With rSCAN, we obtain for O substituting for N (site 2 of 3) in Ti7C2N5 (R-3m, No. 166) (20% O doping) a near-Fermi-level density of states (DOS, window half-width ≈ 0.4 eV) of 0.429 states/eV per atom.